Calculations on Hf<sub>2</sub>CoNiSi<sub>2</sub>Ge<sub>2</sub> in P1 (ordered P1 structure with 38% unlike-atom pairs) with PET-OMat-S (machine-learned potential) yield a relative energy taking the Pm atomic ordering with 75% unlike-species pairs as zero of -1.442 meV atom⁻¹.